Simulation summary

When tetragonal ThNiPH (P4/nmm) is calculated with r2SCAN, the plasmonic figure of merit −ε′/ε″ at 633 nm is 0.11, the α_s (opaque sample) is 48 %, the luminous transmittance of a 10 nm thick film is 26 %, the hyperbolic window width is 0.00 eV and the average imaginary part of the interband relative permittivity (800–2500 nm) is 18.

When cubic SrCaZnSn (F-43m) is calculated with r2SCAN, the plasmonic figure of merit −ε′/ε″ at 633 nm is 0.28, the α_s (opaque sample) is 38 %, the luminous transmittance of a 10 nm thick film is 33 % and the average imaginary part of the interband relative permittivity (800–2500 nm) is 52.